| Compound | Space group | Method | Result |
|---|---|---|---|
| rhombohedral PdTi3Te6 | R-3 | DFT (r2SCAN) | nearest-neighbour Ti–Te distance 2.77 Å; nearest-neighbour Pd–Te distance 2.80 Å |
| triclinic C24H22N4O6 | P-1 | r²SCAN+rVV10 | DOS effective mass m_d* of the conduction band 4.7 m₀; CB effective density of states at 300 K 2.5e+20 cm⁻³; energy separation to the next conduction band 1.06 eV; hole eff. mass 22 m₀; hole DOS mass m_dh 11 m₀; 300 K effective density of valence-band states N_V 9.5e+20 cm⁻³ |